Calculated properties

| compound | symmetry | method | result |
|---|---|---|---|
| AlAg$_{3}$Cu$_{2}$ | P2/m | DFT-PBE | unit-cell volume (6 atoms) 92.32 Å³ |
| La2B3C | Imm2 | PET-OMAD-S (machine-learned potential) | unit-cell volume (12 atoms) 152.4 Å³ |